Computed values

tetragonal Co3P (space group I-4); r2SCAN; magnetic moment: 3.75 μB per formula unit
1T-NiTe2 (space group P-3m1); r2SCAN+rVV10; net magnetic moment: 0.00 μB/formula unit
monoclinic ZnPt3O7 (space group P2/m); r2SCAN+U; magnetic moment per formula unit: 0.00 μB
TiV2SnS8 (space group P2/m); rVV10 (remark: another spin order may be lower); total spin moment: 1.81 μB per formula unit
CdMn3Te4 (space group P-3m1); r2SCAN (remark: another spin order may be lower); magnetic moment per formula unit: 5.00 μB
tetragonal Sr5Cu2O8 (space group I4/mmm); r2SCAN+U; magnetic moment per formula unit: 0.00 μB
hexagonal LaYCo10 (space group P6/mmm); r2SCAN; net moment per formula unit: 15.91 μB
CsCuBr3 (space group I4/mcm); r2SCAN+rVV10; magnetic moment: 0.00 μB per formula unit
tetragonal Li10Mg3Zn7N10 (space group P-4m2); r2SCAN; magnetic moment: 0.00 μB per formula unit
hexagonal ErP (space group P63/mmc); r2SCAN (remark: another spin order may be lower); total magnetization per formula unit: 2.99 Bohr magnetons
tetragonal Hf5C4O (space group I4/m); r2SCAN; total spin moment: 0.00 μB/formula unit
rhombohedral CdCrS2 (space group R3m); r2SCAN (remark: another spin order may be lower); magnetic moment: 4.0 μB per formula unit
monoclinic Zr2SnO5 (space group P21); r2SCAN; net moment: 0.00 μB/formula unit
tetragonal Ho5Tl2Ga (space group I4/mcm); r2SCAN (remark: 4f moments left out; the magnetic order is undecided); total magnetic moment: 0.97 μB/formula unit
orthorhombic SnICl (space group Pnma); r2SCAN+rVV10; magnetic moment per formula unit: 0.00 μB
orthorhombic La2CrFeB8 (space group Amm2); HSE06 (remark: another spin order may be lower); magnetic moment: 2.08 μB per formula unit
monoclinic Cs2AgIn3Te6 (space group C2/c); r2SCAN; magnetic moment: 0.00 μB/formula unit
Li2YSiN3 (space group C2/m); r2SCAN; magnetic moment: 0.00 μB/formula unit
cubic Mn4AlZn3 (space group Im-3m); LDA; magnetic moment: 9.88 μB/formula unit
spinel FeCr2O4; r2SCAN0 (remark: in its own antiferromagnetic order); net moment per formula unit: 0.00 μB
MnFeSn (space group P63/mmc); r2SCAN (remark: another spin order may be lower); magnetic moment per formula unit: 5.68 μB
monoclinic TlIn2WF8 (space group C2/m); r2SCAN+U; M_tot: 0.00 μB per formula unit
orthorhombic MgCo2O3 (space group Cmmm); r2SCAN+U; total magnetic moment: 0.00 μB/formula unit
Ir3Sn7 (space group Im-3m); r2SCAN; total magnetization per formula unit: 0.00 Bohr magnetons
CONS (space group C2/c); r2SCAN+D4; net moment: 0.00 μB/formula unit
orthorhombic BaPuS3 (space group Pnma); r2SCAN+rVV10; total spin moment per formula unit: 4.0 μB
cubic VZn3 (space group Fm-3m); r2SCAN (remark: another spin order may be lower); total spin moment per formula unit: 2.38 μB
tetragonal Mn5Fe2Ni3 (space group P4/mmm); PBEsol (remark: another spin order may be lower); magnetic moment per formula unit: 18.97 μB
SrAu2Si2 (space group P4/nmm); r2SCAN; magnetic moment per formula unit: 0.00 μB
CoSn (space group Pm-3m); OFR2 (remark: another spin order may be lower); net magnetic moment: 0.83 μB per formula unit
orthorhombic Cs6Gd4Hg12Tl (space group Immm); PBE+U; magnetic moment per formula unit: 0.00 μB
cubic Zr3Zn (space group Pm-3m); PBE; magnetic moment: 0.00 μB/formula unit